Computed values

formula	space group	system	theory	remark	result
CoPdAg2In	P3m1, #156	-	HSE06	-	wavenumber of the lowest-lying optical phonon at the Brillouin zone centre (negative if imaginary) 88.61 cm-1
InTeI	P21/c, #14	at 300 kelvin	r2SCAN+rVV10	-	wavenumber below which vibrational modes carry 50% of the heat current 22 cm-1; wavenumber below which vibrational modes carry 90% of the heat current 62 cm-1
SrSn2Te4	Cmcm, #63	-	r2SCAN+rVV10	-	absorption cross section per particle volume (C_abs/V) for a small sphere immersed in water, 400 to 700 nm 11 μm²/μm³; absorption cross section per particle volume (C_abs/V) for a small sphere immersed in water, 700 to 1350 nm 3.7 μm²/μm³
SnO	Pmn21, #31	[100]–[010] shear strain: +2.25%	LDA	without LO-TO splitting	highest Γ-point phonon frequency 479 cm-1
CaMoN2	P63/mmc	-	r2SCAN	-	energy above the hull (EAH) 0.0 meV atom⁻¹; atomization energy per atom 5.41 eV/atom; volumetric mass density 6.07 g/cc
LaCuSnSeS2	Cmcm, #63	-	r2SCAN	-	energy above the hull (EAH) 127 meV atom⁻¹; atomization energy per atom 4.42 eV/atom; volumetric mass density 5.24 g/cc; spin-orbit-corrected formation energy per atom -1.157 eV/atom
skippenite (Bi2Se2Te)	R-3m	+4.5% biaxial strain in the (11-20) plane	HSE06+D3	-	average electron effective mass 0.17 m₀
KTlCl4	I41/a, #88	-	r2SCAN+rVV10	-	formation enthalpy -1.4 eV/atom
realgar (As4S4)	-	(10-2)-oriented surface	r2SCAN+rVV10	-	surface energy σ 0.2 J/m²
BaNiPuO6	C2/c, #15	-	r2SCAN+U	-	closest Ni–O contact distance 1.88 Å; closest Pu–O contact distance 1.94 Å; closest Ba–O contact distance 2.65 Å
amorphous 65Al2O3–35Na2O (mol%)	-	-	r2SCAN	a learned potential made the glass	εs 7.218
BeZnPo2	I-42d, #122	interstitial hydrogen atom	the study of a defect (r2SCAN, against HSE06's band edges)	-	defect formation enthalpy at mid-gap EF under the growth conditions most favourable to the defect 1.86 eV
C13H14O4	P-1, #2	-	r2SCAN+rVV10	-	first-order pressure coefficient of the electronic gap -35.9 meV/GPa; theoretical dE_g/d ln V 0.48 eV; theoretical volume deformation potential of the minimum direct band gap 0.37 eV; bulk modulus 13.4 GPa
MgZnSi2As4	I-4, #82	valence-band holes	r2SCAN + spin-orbit coupling	-	Seebeck coefficient (1e+18 cm⁻³ doping, 900 K) 669 μV/K; Seebeck coefficient (1e+19 cm⁻³ doping, 900 K) 472 μV/K; Seebeck coefficient (1e+20 cm⁻³ doping, 900 K) 286 μV/K; Seebeck coefficient (1e+21 cm⁻³ doping, 900 K) 136 μV/K
Sc2MnRh3	P-3m1, #164	-	PET-OMat-S (machine-learned potential)	-	wavenumber of the lowest-lying optical phonon at the Brillouin zone centre (negative if imaginary) 136.0 cm-1
InGa7As8	F-43m, #216	-	GW (G0W0@r2SCAN)	-	theoretical electronic band gap 1.1 eV
LaPrI6	Amm2, #38	-	r2SCAN+rVV10	-	average electron effective mass 1.20 m₀
RbMnAs	P4/nmm, #129	-	r2SCAN+rVV10	-	electric field gradient Vzz at Rb 0.118 ×10²¹ V/m²; asymmetry parameter η of the Rb EFG tensor 0.00; magnitude of the Rb quadrupole coupling constant 0.380 MHz; frequency of the uppermost Rb NQR line 0.190 MHz; electric field gradient Vzz at Mn 2.41 ×10²¹ V/m²; asymmetry parameter η of the Mn EFG tensor 0.00
MoTi on amorphous ZrO2	-	-	r2SCAN with HSE06 band edges	a learned potential made the glass; doubtful	p-type Schottky barrier height 4.069 eV
β-Si3N4	P63/m, #176	vacancy-hafnium pair (V(Si)–Hf(Si))	HSE06	Hf_Si–v_Si(0) can rearrange into a lower defect; the host may rearrange around Hf_Si–v_Si(0); Hf_Si–v_Si can rearrange into a lower defect	total magnetisation (charge state 0) 2 μB
Ca2CuSnGeAs	P63mc, #186	-	r2SCAN	-	volumetric mass density 4.79 g/cc; decomposition energy ΔEd (compound minus competing phases) 15 meV atom⁻¹; atomization energy per atom 3.75 eV/atom; total DOS at the Fermi energy 0.03 per eV per atom
TiGaSi	Cmcm, #63	-1.2% (001) biaxial strain	r2SCAN	-	wavenumber of the lowest-lying optical phonon at the Brillouin zone centre (negative if imaginary) 111.6 cm-1
FeIr2Al8	Immm	-	r2SCAN	-	electric field gradient Vzz at Fe -3.44 ×10²¹ V/m²; asymmetry parameter η of the Fe EFG tensor 0.13
Co2MoGa	P4/mmm, #123	-	r2SCAN	-	magnitude of the Mo quadrupole coupling constant 2.09 MHz; frequency of the uppermost Mo NQR line 0.627 MHz; electric field gradient Vzz at Ga -1.93 ×10²¹ V/m²; asymmetry parameter η of the Ga EFG tensor 0.00; magnitude of the Ga quadrupole coupling constant 7.99 MHz; frequency of the uppermost Ga NQR line 4.00 MHz